TaSi2 (0001) [P6422]/CaZrO3 (010) [Pnma] contact, coincidence cell 2 by r2SCAN+rVV10 with HSE06 band edges (remark: this method failed a lab check: a barrier's change between two metals on one substrate) → electron barrier 1.79 eV, hole barrier 3.84 eV
Ni (110) [Fm-3m]/LaYO3 (100) [Pnma] contact by r2SCAN+rVV10 with HSE06 band edges (remark: this method failed a lab check: a barrier's change between two metals on one substrate) → electron barrier 2.74 eV, hole barrier 3.62 eV
monolayer MoS2 on graphite by r2SCAN+rVV10 with HSE06 band edges (remark: this method failed a lab check: a barrier's change between two contacts, against spectra) → electron barrier 0.356 eV, hole barrier 1.721 eV
TiSi2 on BeTe(110) by r2SCAN with HSE06 band edges (remark: this method failed a lab check: a barrier's change between two contacts on one III–V crystal; this method failed a lab check: a barrier's change between two nitrides or other such compounds on Si or Ge) → electron barrier 1.87 eV, hole barrier 0.54 eV
Ta2Si contact to Si (100) by r2SCAN with HSE06 band edges (remark: this method failed its lab check) → electron barrier 0.32 eV, hole barrier 0.80 eV
P63/mmc Ta2GaC(0001) on P21/c La2Si2O7(011) by r2SCAN+rVV10 with HSE06 band edges (remark: this method failed a lab check: a barrier's change between two metals on one substrate) → electron barrier 2.03 eV, hole barrier 4.92 eV
PtSi contact to InGaP2 (110) by r2SCAN with HSE06 band edges (remark: this method failed a lab check: a barrier's change between two contacts on one III–V crystal; this method failed a lab check: a barrier's change between two nitrides or other such compounds on Si or Ge) → electron barrier 0.878 eV, hole barrier 0.856 eV
amorphous La0.7Al0.3O1.5 on InSb by r2SCAN with hybrid band edges (remark: a learned potential made the glass; this method failed its lab check) → electron barrier 3.241 eV, hole barrier 2.249 eV
Cd (0001)/MoSe2 monolayer contact by r2SCAN+rVV10 with HSE06 band edges (remark: this method failed a lab check: a barrier's change between two contacts, against spectra) → electron barrier 0.37 eV, hole barrier 1.435 eV
a-Y2O3/MoTe2 monolayer interface by r2SCAN with hybrid band edges (remark: a learned potential made the glass; this method failed its lab check) → electron barrier 2.704 eV, hole barrier 1.387 eV
RuAl (110)/MoS2 monolayer contact by r2SCAN+rVV10 with HSE06 band edges (remark: this method failed a lab check: a barrier's change between two contacts, against spectra) → electron barrier 0.805 eV, hole barrier 1.27 eV
RuAl (110)/LaAlO3 (10−14) stack by r2SCAN+rVV10 with HSE06 band edges → electron barrier 1.66 eV
P-3m1 Ta2C(10-10) on R-3c Ga2O3(10-11) by r2SCAN+rVV10 with HSE06 band edges (remark: this method failed a lab check: a barrier's change between two metals on one substrate) → electron barrier 0.348 eV, hole barrier 4.29 eV
Fm-3m Au(100) on I41/a BaWO4(001) by r2SCAN+rVV10 with HSE06 band edges (remark: this method failed a lab check: a barrier's change between two metals on one substrate) → electron barrier 2.54 eV, hole barrier 3.67 eV
ReSi contact to Si (100), with segregated Bi by r2SCAN with HSE06 band edges (remark: this method failed its lab check) → electron barrier 0.48 eV, hole barrier 0.64 eV
Au (111)/AlF3 (10−10) stack by r2SCAN+rVV10 with HSE06 band edges → electron barrier 3.03 eV